Calculated properties

r²SCAN predicts that LiUO2(BO3) (P2_1/c, monoclinic) has a bulk/shear modulus ratio of 1.97, a v_l of 4.56 km s⁻¹, a S-wave velocity V_S of 2.51 km s⁻¹, an average speed of sound of 2.79 km s⁻¹, a T_D of 357 K and a theoretical minimum κ_L of 0.98 W/(m·K). r²SCAN gives NbW4 (C2/m) (remark: metallic, and in good metals electrons carry most of the heat) a bulk/shear modulus ratio of 2.16, a v_l of 5.25 km s⁻¹, a S-wave velocity V_S of 2.81 km s⁻¹, an average speed of sound of 3.14 km s⁻¹, a T_D of 369 K and a theoretical minimum κ_L of 0.94 W/(m·K). r²SCAN predicts that NiCoS4 (P2_1/c, monoclinic) (remark: metallic, and in good metals electrons carry most of the heat) has a bulk/shear modulus ratio of 1.48, a v_l of 6.52 km s⁻¹, a S-wave velocity V_S of 3.89 km s⁻¹, an average speed of sound of 4.31 km s⁻¹, a T_D of 523 K and a theoretical minimum κ_L of 1.3 W/(m·K). r²SCAN predicts that Y3PS6 (Cmc21) has a bulk/shear modulus ratio of 2.56, a v_l of 4.87 km s⁻¹, a S-wave velocity V_S of 2.47 km s⁻¹, an average speed of sound of 2.77 km s⁻¹, a T_D of 287 K and a theoretical minimum κ_L of 0.66 W/(m·K). r²SCAN predicts that BaH4I2O10·2H2O (C2/c, monoclinic) has a bulk/shear modulus ratio of 2.41, a v_l of 4.04 km s⁻¹, a S-wave velocity V_S of 2.09 km s⁻¹, an average speed of sound of 2.34 km s⁻¹, a T_D of 318 K and a theoretical minimum κ_L of 0.96 W/(m·K). r²SCAN predicts that SrLa5Sn3 (P6_3/mcm, hexagonal) (remark: metallic, and in good metals electrons carry most of the heat) has a bulk/shear modulus ratio of 1.83, a v_l of 3.51 km s⁻¹, a S-wave velocity V_S of 1.97 km s⁻¹, an average speed of sound of 2.19 km s⁻¹, a T_D of 204 K and a theoretical minimum κ_L of 0.40 W/(m·K). r2SCAN+rVV10 gives Zr2NbSe6 (C2/m) (remark: metallic, and in good metals electrons carry most of the heat) a bulk/shear modulus ratio of 1.95, a v_l of 3.29 km s⁻¹, a S-wave velocity V_S of 1.82 km s⁻¹, an average speed of sound of 2.03 km s⁻¹, a T_D of 207 K and a theoretical minimum κ_L of 0.45 W/(m·K). r2SCAN+rVV10 predicts that C20H36NiS8 (P-1, triclinic) has a bulk/shear modulus ratio of 2.00, a v_l of 3.34 km s⁻¹, a S-wave velocity V_S of 1.83 km s⁻¹, an average speed of sound of 2.04 km s⁻¹, a T_D of 280 K and a theoretical minimum κ_L of 0.83 W/(m·K).